Crystal; Space group; Functional; Result
monoclinic Al₂Ga₄InYN₈; Pm; PBEsol; conventional cell volume (16 atoms) 197.8 Å³
monoclinic ZrCu₂Tl₂Se₄; C2/m; PBEsol; unit cell volume (Z = 2) 404.4 Å³
tetragonal Cs₃BrI₂; P4/mmm; PET-OMAD-S (machine-learned potential); "cell volume V (Z = 1) 258.0 Å³; volume per atom 43.00 Å³"
orthorhombic U₂O₂Cl₅; Cmmm; r²SCAN+rVV10; "volume of the conventional unit cell (18 atoms) 479.5 Å³; volume per atom 26.64 Å³"
orthorhombic AlOCl; Pmmn; r²SCAN+rVV10; "volume of the conventional unit cell 88.08 Å³; number of formula units Z 2; volume per atom 14.68 Å³"
orthorhombic MoNbN₂; Pmm2; PBEsol; "cell volume V 41.03 Å³; number of atoms in the cell 4"
monoclinic ZnCdSiTe₂Se₂; C2; r2SCAN; "conventional cell volume 396.1 Å³; number of atoms in the cell 14"
Se3S2; Cc; PET-OMat-S+D3(BJ) (machine-learned potential); "conventional cell volume 619.6 Å³; number of atoms in the cell 20"
W2Fe5Al3; I4/m; r2SCAN; cell volume (40 atoms) 488.4 Å³
orthorhombic RhNi₇Ce₂P; Amm2; r2SCAN; volume of the unit cell (Z = 2) 311.7 Å³
ZrTiFeAl3; R3m; rMS-RPBEl; "volume of the unit cell (hexagonal axes) 291.1 Å³; number of atoms in the cell 18; volume per atom 16.17 Å³"
orthorhombic CuSc₂Si₃; Fmmm; r2SCAN; "volume of the conventional unit cell 788.6 Å³; number of formula units Z 8"
monoclinic Cu₃AsS; P2₁/m; r2SCAN; "volume of the unit cell 166.8 Å³; number of formula units Z 2"
trigonal Cu₄Ni₇Co; P3̄m1; r2SCAN; conventional cell volume (12 atoms) 129.6 Å³
tetragonal ScAsSe; I4/mmm; HSE06; "cell volume 233.7 Å³; number of formula units Z 4"
orthorhombic Ir₃B₂; Imma; r2SCAN; unit cell volume (Z = 4) 235.8 Å³
Co4HfZrSi4; Cmmm; PBEsol; "volume of the unit cell 261.2 Å³; number of formula units Z 2; volume per atom 13.06 Å³"
cubic CaTiO3; Pm-3m; r2SCAN; "conventional cell volume (5 atoms) 57.52 Å³; volume per atom 11.50 Å³"
monoclinic In₂Ag₆Au₃; C2/m; r2SCAN; "cell volume 397.4 Å³; number of atoms in the cell 22"
orthorhombic RuTa; Imma; PET-OMat-S (machine-learned potential); unit cell volume (Z = 4) 129.3 Å³
CdGaSbS; R3m; r²SCAN+rVV10; "volume of the conventional unit cell (hexagonal axes) 321.2 Å³; number of formula units Z 3; volume per atom 26.77 Å³"
tetragonal K₃CsS₂; P4̄m2; r2SCAN; "unit cell volume 222.0 Å³; number of atoms in the cell 6; volume per atom 37.01 Å³"
tetragonal CSi₉; I4̄m2; PBEsol; cell volume V (20 atoms) 356.2 Å³
Co3Pt2PdNi6; Pmm2; PBEsol; volume of the conventional unit cell (Z = 1) 139.7 Å³